Computed values

According to PBE, rhombohedral Ni6Co3S8 [R-3m] has a unit cell volume (hexagonal axes) of 740.5 Å³, a number of atoms in the cell of 51 and a volume per atom of 14.52 Å³.
At the SOGGA level, Ir2Rh2Cu [Cm] shows a unit cell volume (10 atoms) of 132.4 Å³ and a volume per atom of 13.24 Å³.